DFT results

At the r²SCAN+U level, Cl2 Fe2 O4 Sr3 (space group I4/mmm) shows a Cv (T = 50 K) of 55 J/(mol K), a Cv (T = 100 K) of 140 J/(mol K), a Cv (T = 200 K) of 214 J/(mol K), a Cv (T = 298 K) of 242 J/(mol K), a Cv (T = 600 K) of 265 J/(mol K) and a Cv (T = 1000 K) of 271 J/(mol K). At the r2SCAN meta-GGA level, Hf2VAuN (space group P4/mmm) shows an energy above the ground-state hull of 32 meV per atom, a cohesive energy of 6.14 eV per atom, a DOS at the Fermi level of 0.31 per eV per atom, a band value of the electronic specific heat coefficient of 3.70 mJ/(mol K²), a crystal density of 13.2 g/cm3 and a formation energy with SOC of -1.043 eV per atom. At the r²SCAN+rVV10 level, In2 Se4 Sr1 (space group Cccm) shows a Cv (T = 50 K) of 76.3 J/(mol K), a Cv (T = 100 K) of 130.2 J/(mol K), a Cv (T = 200 K) of 161.0 J/(mol K), a Cv (T = 298 K) of 168.0 J/(mol K), a Cv (T = 600 K) of 172.9 J/(mol K) and a Cv (T = 1000 K) of 174.3 J/(mol K). According to r2SCAN meta-GGA, Co3 La8 Pd2 (space group C2/m) has an energy above the ground-state hull of 122 meV per atom, a cohesive energy of 4.33 eV per atom, a DOS at the Fermi level of 0.79 per eV per atom, a band value of the electronic specific heat coefficient of 24.3 mJ/(mol K²) and a crystal density of 6.37 g/cm3.